Crystal	Space group	Functional	Result
cadmium telluride CdTe	P6_422, #181	Stillinger-Weber (force field)	volume of the unit cell 195.0 Å³; number of formula units Z 3
titanium germanide TiGe	Cmcm, #63	HSE06	cell volume (Z = 4) 126.2 Å³
ScHf2Sn2 intermetallic	P4/mbm, #127	r2SCAN	unit cell volume (10 atoms) 225.5 Å³
magnesium zinc oxide MgZn3O4	Pm-3m, #221	PBEsol	unit cell volume 76.99 Å³; number of formula units Z 1
rutile MgF2	P42/mnm	PET-OMAD-S (machine-learned potential)	cell volume V 65.91 Å³; number of atoms in the cell 6; volume per atom 10.99 Å³
cubic perovskite BaTiO3	-	r2SCAN	volume of the unit cell 63.72 Å³; number of formula units Z 1
BaH2	Pnma	CHGNet 0.3.0+D3(BJ) (machine-learned potential)	cell volume (Z = 4) 213.7 Å³
strontium copper iridium germanide SrCuIrGe2	I-4m2, #119	HSE06	cell volume 190.1 Å³; number of atoms in the cell 10